GdPd3As2 (space group C2/m)
functional: r2SCAN
C44: 51.2 GPa
C55: 40.7 GPa
C66: 37.9 GPa
C15: 5.2 GPa
C25: 6.5 GPa
C35: -6.7 GPa